Simulation summary

r²SCAN run on disilicon dinitride oxide [Aea2] finished: crystallographic density Dx = 2.91 g/cm^3, decomposition energy ΔEd (compound minus competing phases) = 9 meV per atom, cohesion energy = 6.17 eV atom⁻¹; vs experiment: Si2ON2 (sinoite, Cmc21): density 2.84 g/cm³
r2SCAN+rVV10 run on niobium(IV) selenide [P-6m2] (remark: elastically unstable) finished: crystallographic density Dx = 5.68 g/cm^3; vs experiment: NbSe2 (P63/mmc): density 6.28 g/cm³
r2SCAN+U run on Cu3NiO6 [C2/m] finished: crystallographic density Dx = 5.49 g/cm^3, decomposition energy ΔEd (compound minus competing phases) = 82 meV per atom